crystal; symmetry; case; functional; result
Ge2Si; I41/amd; -; DFT (PBEsol); "softest optical mode frequency at q = 0 (negative if unstable) 80.45 cm⁻¹; Tr(κ_L)/3 at room temperature 49.20 W/m·K; κ_lat ⊥ c at room temperature 55.14 W/m·K"
Li2RhAl; F-43m; at the lattice parameters of Li2AgAl; PET-OMAD-S (machine-learned potential); softest optical mode frequency at q = 0 (negative if unstable) 165.9 cm⁻¹